Computed values

compound, symmetry, theory, result
CaInVF6, P312, hybrid DFT (HSE06), unit cell volume (9 atoms) 165.8 Å³; volume per atom 18.43 Å³
Na3Ca3NbO7, R3, hybrid DFT (HSE06), "unit-cell volume (hexagonal axes, Z = 3) 539.3 Å³; volume per atom 12.84 Å³"